SnCa2GeTe4 (Cm) was studied in DFT (r2SCAN), where its volume equals 32.2 Å³/atom.
the radium magnesium chloride RaMgCl4 (I4_1/a) was studied in r2SCAN+rVV10, where its density equals 3.65 g/cm³, its energy above competing phases equals 43 meV/atom and its cohesive energy equals 4.01 eV/atom.
Within DFT (r2SCAN), the rubidium lithium beryllium fluoride RbLiBeF4 (P6_3) is found to have a volume of 14.3 Å³/atom.
Within PBE+D3, brucite MgH2O2 (P-3m1) is found to have a calculated smallest direct gap of 4.584 eV.
Within DFT (r2SCAN), the lithium cadmium tantalum sulfide LiCdTaS4 (I-4) is found to have a calculated least direct gap of 2.50 eV.
Within DFT-PBEsol, the (010) surface of In4O3Te3 (Cm) (6.3 Å film) is found to have a surface electron affinity of 4.87 eV.
Eu2IrPtSn4 (Amm2) was studied in DFT (r2SCAN), where its largest atomic moment equals 6.81 μB, its magnetisation equals 0.00 T, its size of the spin polarisation at Fermi level equals 0.0 % and its lead of parallel spins over the best other order equals -3 meV per magnetic atom.
Within r2SCAN+rVV10, Ba4LaSbTe4 (R3m) is found to have a net moment of 0.00 μB/atom.